DFT results

Q: What does PET-OMat-S (machine-learned potential) give for LaMn2Ge2N (space group Cmmm) (-2% biaxial strain in the (001) plane)?
A: The maximum phonon frequency at Γ (simulation cell) is 478.7 cm⁻¹, the energy difference ΔE with respect to the unstrained lattice is 6.023 meV per atom and the average in-plane stress (tensile positive) is -3.107 GPa.

Task: estimate the MACE-MPA-0 (machine-learned potential) result for NbNi₂Si₃ (niobium nickel silicide) (space group Cm).
Answer: maximum phonon frequency at Γ (simulation cell) 338.6 cm⁻¹

Q: What does SevenNet-l3i5 (machine-learned potential) give for FeO (ferrous oxide) (space group Cmcm) (remark: doubtful: it relaxed to a cell whose proportions differ from the given one's by over 8%)?
A: The maximum phonon frequency at Γ (simulation cell) is 522.9 cm⁻¹.